Calculated properties

1. CdZn5S6 (R3m): DFT (r2SCAN) conventional cell volume (hexagonal axes) 736.6 Å³, number of formula units Z 3, volume per atom 20.46 Å³